First-principles data

r2SCAN+rVV10 predicts that Ag1 Cs1 in Pm-3m has a mass per unit volume of 4.89 g cm⁻³, an energy relative to the most stable decomposition products of 139 meV/atom, an E_coh per atom of 1.83 eV/atom and a DOS at the Fermi level of 0.03 per eV per atom. DFT (PBE) gives Ba1 Ir2 P2 in I4/mmm a mass per unit volume of 9.60 g cm⁻³, an energy relative to the most stable decomposition products of -65 meV/atom, an E_coh per atom of 5.57 eV/atom and a DOS at the Fermi level of 0.53 per eV per atom. r2SCAN+U predicts that Ca1 F6 Fe1 in P42/mcm has a mass per unit volume of 3.59 g cm⁻³ and an energy relative to the most stable decomposition products of 28 meV/atom. r2SCAN+rVV10 gives Na1 Sb1 Sr1 in F-43m a mass per unit volume of 3.52 g cm⁻³, an energy relative to the most stable decomposition products of 68 meV/atom and an E_coh per atom of 2.92 eV/atom. r2SCAN meta-GGA gives Ba3 H2 Ni4 P4 in P4/mmm a mass per unit volume of 5.34 g cm⁻³, an energy relative to the most stable decomposition products of 37 meV/atom, an E_coh per atom of 4.11 eV/atom and a DOS at the Fermi level of 0.52 per eV per atom. As measured, CuInS2 (I-42d) has a density of 4.73 g/cm³ (tetragonal). r2SCAN meta-GGA gives chalcopyrite CuInS2 in I-42d a mass per unit volume of 4.75 g cm⁻³, an energy relative to the most stable decomposition products of -43 meV/atom and an E_coh per atom of 3.68 eV/atom. r2SCAN meta-GGA gives Ga4 Lu1 Yb1 in Pmma a mass per unit volume of 8.91 g cm⁻³, an energy relative to the most stable decomposition products of 25 meV/atom, an E_coh per atom of 3.58 eV/atom and a DOS at the Fermi level of 0.54 per eV per atom. r2SCAN meta-GGA gives Cs2KCeF6 in Fm-3m a mass per unit volume of 4.13 g cm⁻³ and an E_coh per atom of 4.67 eV/atom. r2SCAN meta-GGA gives Au1 Br3 Rb1 in C2/m a mass per unit volume of 5.08 g cm⁻³, an energy relative to the most stable decomposition products of -9 meV/atom and an E_coh per atom of 2.62 eV/atom. r2SCAN meta-GGA predicts that Li2AgBiO4 in P2/c has a mass per unit volume of 7.02 g cm⁻³, an energy relative to the most stable decomposition products of 70 meV/atom and an E_coh per atom of 3.68 eV/atom. DFT (PBE) gives B4 Hf1 Ni4 in P42/nmc a mass per unit volume of 8.85 g cm⁻³, an energy relative to the most stable decomposition products of 118 meV/atom, an E_coh per atom of 6.02 eV/atom and a DOS at the Fermi level of 0.50 per eV per atom. r2SCAN meta-GGA gives Cu1 Ga2 Ge2 P5 in C2 a mass per unit volume of 4.27 g cm⁻³ and an E_coh per atom of 3.72 eV/atom. r2SCAN+rVV10 gives Br2 Cl2 Rb1 Tl3 in R-3m a mass per unit volume of 6.47 g cm⁻³, an energy relative to the most stable decomposition products of 13 meV/atom and an E_coh per atom of 3.02 eV/atom. r2SCAN meta-GGA gives Fe4 P12 Pa1 in Im-3 a mass per unit volume of 5.88 g cm⁻³ and an E_coh per atom of 4.42 eV/atom. r2SCAN+U predicts that Co3 Fe2 Li1 O8 in R-3m has a mass per unit volume of 5.33 g cm⁻³. DFT (PBE) predicts that Cr1 Ho1 N3 in C2/c has a mass per unit volume of 6.47 g cm⁻³ and an energy relative to the most stable decomposition products of 55 meV/atom. r2SCAN meta-GGA predicts that MgScS2 in R-3m has a mass per unit volume of 3.13 g cm⁻³, an energy relative to the most stable decomposition products of 84 meV/atom, an E_coh per atom of 4.72 eV/atom and a DOS at the Fermi level of 0.42 per eV per atom. In the lab, BaBr2 (Pnma) shows a cohesive energy of 283.2 kcal/mol (298 K). In the lab, BaBr2 (orthorhombic, Pnma) shows a density of 4.781 g/cm³ (298 K). r2SCAN meta-GGA predicts that BaBr2 (barium bromide) in R3m has a mass per unit volume of 3.85 g cm⁻³, an energy relative to the most stable decomposition products of 228 meV/atom and an E_coh per atom of 3.88 eV/atom. r2SCAN meta-GGA gives La3 N6 Re2 in I4/mmm a mass per unit volume of 9.33 g cm⁻³, an E_coh per atom of 6.17 eV/atom and a DOS at the Fermi level of 0.33 per eV per atom. r2SCAN meta-GGA predicts that Al1 Be1 Si2 Th1 in P3m1 has a mass per unit volume of 5.47 g cm⁻³, an E_coh per atom of 4.80 eV/atom and a DOS at the Fermi level of 0.367 per eV per atom. r2SCAN meta-GGA predicts that Ga1 Ge1 Mo1 in Fdd2 has a mass per unit volume of 8.76 g cm⁻³, an energy relative to the most stable decomposition products of 28 meV/atom, an E_coh per atom of 4.25 eV/atom and a DOS at the Fermi level of 0.59 per eV per atom. r2SCAN+U predicts that Co1 F6 Ge1 in R-3 has a mass per unit volume of 4.29 g cm⁻³ and an energy relative to the most stable decomposition products of -99 meV/atom. r2SCAN meta-GGA gives As2 Ba1 O6 in P-31m a mass per unit volume of 5.22 g cm⁻³, an energy relative to the most stable decomposition products of -48 meV/atom and an E_coh per atom of 4.67 eV/atom. r2SCAN+rVV10 gives Cl6 Cs2 Cu1 Ga1 in Fm-3m a mass per unit volume of 4.16 g cm⁻³, an energy relative to the most stable decomposition products of 58 meV/atom and an E_coh per atom of 3.31 eV/atom. r2SCAN+rVV10 gives Au7 Rb3 in Cmmm a mass per unit volume of 10.08 g cm⁻³, an energy relative to the most stable decomposition products of -8 meV/atom, an E_coh per atom of 3.17 eV/atom and a DOS at the Fermi level of 0.22 per eV per atom. r2SCAN meta-GGA gives H1 Mg1 Rh1 in P4/mmm a mass per unit volume of 6.44 g cm⁻³, an energy relative to the most stable decomposition products of -30 meV/atom, an E_coh per atom of 3.62 eV/atom and a DOS at the Fermi level of 0.24 per eV per atom. r2SCAN meta-GGA predicts that Ra3Ba2Ge3 in I-42m has a mass per unit volume of 6.04 g cm⁻³, an E_coh per atom of 3.05 eV/atom and a DOS at the Fermi level of 0.364 per eV per atom. In the lab, LiVO3 (monoclinic, C2/c) shows a density of 3.0005 g/cm³. r2SCAN meta-GGA predicts that LiVO3 (lithium metavanadate) in R-3c has a mass per unit volume of 3.87 g cm⁻³ and an E_coh per atom of 5.35 eV/atom. r2SCAN meta-GGA gives B2 Mo1 Ni2 Ti1 in P21/m a mass per unit volume of 7.66 g cm⁻³, an energy relative to the most stable decomposition products of 63 meV/atom, an E_coh per atom of 5.91 eV/atom and a DOS at the Fermi level of 0.36 per eV per atom. r2SCAN+rVV10 gives Mg2 N2 Sr1 in P-3m1 a mass per unit volume of 3.83 g cm⁻³, an energy relative to the most stable decomposition products of -42 meV/atom and an E_coh per atom of 3.96 eV/atom. r2SCAN+U gives Cl3 Cr1 Na1 in Cc a mass per unit volume of 2.64 g cm⁻³ and an energy relative to the most stable decomposition products of 30 meV/atom. r2SCAN meta-GGA gives I-copper tungsten selenide a mass per unit volume of 5.99 g cm⁻³, an energy relative to the most stable decomposition products of -33 meV/atom and an E_coh per atom of 4.10 eV/atom.